{"compound": "Rb2La2USe6", "space_group": "C2/m", "method": "HSE", "computed Eg (direct) [eV]": 2.69}
{"compound": "apatite-type NaSr3Gd(PO4)3F", "method": "r2SCAN shifted to the HSE06 gap", "static refractive index n(0)": 1.61, "electronic dielectric constant": 2.60, "n at 589 nm": 1.62, "long-wavelength refractive-index anisotropy": 0.010, "birefringence Δn at 589 nm": 0.010, "Abbe number Vd": 90}
{"compound": "NbRh2Hg", "space_group": "I4/mmm", "system": "+2% biaxial strain in the (001) plane", "method": "GGA-PBEsol", "V/N [Å³ per atom]": 15.9}
{"compound": "CuInS2 (110) covered by NaMgF3 (001)", "method": "r2SCAN+rVV10 with HSE06 band edges", "valence band offset (NaMgF3 relative to CuInS2) [eV]": -5.22, "conduction band offset (NaMgF3 relative to CuInS2) [eV]": 3.20}
{"compound": "KCdFBrCl", "space_group": "Cm", "method": "PET-MAD-S 1.6 (machine-learned potential)", "V/N [Å³ per atom]": 25.7}
{"compound": "CaCuAu11", "space_group": "C2/m", "method": "r²SCAN", "density of electronic states at εF [per eV per atom]": 0.25}
{"compound": "Sr2PdPt3Al4", "space_group": "P-4m2", "method": "r²SCAN", "average Bader volume per Sr atom [Å³]": 17.7, "average Bader volume per Pd atom [Å³]": 25.0, "average Bader volume per Pt atom [Å³]": 34.7, "average Bader volume per Al atom [Å³]": 8.3}
{"compound": "NbIr3", "space_group": "Pm-3m", "system": "+3% axial strain in the [111] direction", "method": "WC", "density of states N(E) averaged over approximately EF ± 0.2 eV [states/eV per atom]": 0.417, "average vF [10⁵ m/s]": 5.897, "strain energy [meV per atom]": 24.19, "longitudinal stress in uniaxial tension (+) or compression (−) [GPa]": 17.18}
{"compound": "Ag2GaBiGeO6", "space_group": "C2", "method": "HSE06+BSE", "binding energy of the lowest Q = 0 exciton [eV]": 0.442, "reflectivity at 589 nm [%]": 16.07, "n at 589 nm": 2.338}
{"compound": "Ca2Si (011) covered by YAlO3 (001), lattice match 2", "method": "r2SCAN+rVV10 with HSE06 band edges", "valence band offset (YAlO3 relative to Ca2Si) [eV]": -4.95, "conduction band offset (YAlO3 relative to Ca2Si) [eV]": 1.73}
{"compound": "PtCuZn2", "space_group": "P4/mmm", "method": "r²SCAN", "density of electronic states at εF [per eV per atom]": 0.33}
{"compound": "Sr3Ge2N2", "space_group": "P2_1/m", "method": "r2SCAN + spin-orbit coupling", "remark": "The undoped crystal's own electrons and holes change the coefficient by 10 μV/K or more up to 10²¹ per cm³ at 300 K, up to 10²¹ at 600 K and up to 10²¹ at 900 K, and the second set's often at heavier doping and lower temperature too. Those values, of which some even have their sign reversed, hang on the overlap, and on giving electrons and holes the same relaxation time. r2SCAN can close a real gap. HSE06 gives these bands no gap", "σ/τ (undoped, 300 K) [×10¹⁸ per Ω m s]": 110, "σ/τ (undoped, 600 K) [×10¹⁸ per Ω m s]": 110, "σ/τ (undoped, 900 K) [×10¹⁸ per Ω m s]": 110}